Calculated properties

compound; functional; remark; effective gate work function φ_m,eff [eV]
Ir3Sn on amorphous ZrO2; DFT (r2SCAN); "a learned potential made the glass; this method failed a lab check: effective work function on HfO₂"; 4.493
Al3W on amorphous Al2O3; DFT (r2SCAN); "a learned potential made the glass; this method failed a lab check: effective work function on HfO₂"; 3.815
crystalline Ru3Mo gate on a-Al2O3; DFT (r2SCAN); "a learned potential made the glass; this method failed its lab check"; 4.607
crystalline MoNi gate on a-ZrO2, interfacial oxygen 4.5 nm⁻²; DFT (r2SCAN); "a learned potential made the glass; this method failed its lab check"; 4.407